DFT results

BaPd₂Sn (P6₃/mmc, no. 194) was studied in r²SCAN, where its bulk modulus equals 59 GPa.

Rh5PdPt6 (Immm) was studied in r²SCAN, where its bulk modulus equals 230 GPa.

C₄H₂₀N₄O₆P₂Zn (P2₁/c, no. 14) was studied in r²SCAN+rVV10, where its bulk modulus equals 30 GPa.

Within r²SCAN, Zr₃Co₈Ir (R3m, no. 160) is found to have a bulk modulus of 182 GPa.

Within r²SCAN+rVV10, Cu2GaBS4 (I-42m) is found to have a bulk modulus of 106 GPa.

Si₂TeS₂ (Cc, no. 9) was studied in r²SCAN+rVV10, where its bulk modulus equals 11 GPa.

Within r²SCAN, ZnMnS2 (P3m1) is found to have a bulk modulus of 68 GPa.

Within PET-OMat-S (machine-learned potential), WTiRuNi (Pmmm) is found to have a bulk modulus of 217 GPa.

Within r²SCAN, LaPt (Pnma, no. 62) is found to have a bulk modulus of 90 GPa.

Within r²SCAN+rVV10, Ba₂SnSe₂S₂ (P2₁/m, no. 11) is found to have a bulk modulus of 33 GPa.

Within r²SCAN+rVV10, Cu₂CdO₄ (P2/c, no. 13) is found to have a bulk modulus of 85 GPa.

Within r²SCAN+U, CoAuO₂ (R3̄m, no. 166) is found to have a bulk modulus of 213 GPa.